compound  space group  method  remark  total spin moment [μB per formula unit]
CuSb  P21/m  DFT (r2SCAN)  -  0.00
Be6Mn8Si6O24SeS  P23  hybrid DFT (HSE06)  not the ground state  40.00
weberite-type Gd₃NbO₇  C222₁  PBE+U  other calculations of this phase find no net moment  21.00
chalcopyrite ZnSiP₂  -  hybrid DFT (HSE06)  -  0.00
NbMoCo₁₀  R3̄  DFT (r2SCAN)  another spin order may be lower  13.16
Th₂SiO₆  C2  r2SCAN+rVV10  -  0.00
Co₃Zn₂B₂  Cmmm  DFT (PBEsol)  another spin order may be lower  1.17
CaReB₄  Pbam  DFT (r2SCAN)  -  0.00
MnNiCl₂Br₂  C2/m  LDA (VWN)+U  another spin order may be lower  7.00
CoPd₅Ge₃  R3m  DFT (r2SCAN)  -  1.32
CsCuF₃  P4/mbm  SOGGA  -  0.18
DyPdAl2  Cmcm  DFT (r2SCAN)  another spin order may be lower  5.20
K2SnS3  P-1  DFT (r2SCAN)  -  0.00
scheelite CeVO₄  -  SOGGA  -  1.00
Fe₃Ni₃Pt₈In₂  Fmm2  OFR2  another spin order may be lower  13.36
SrPdVO₅  P1̄  DFT (r2SCAN)  -  0.00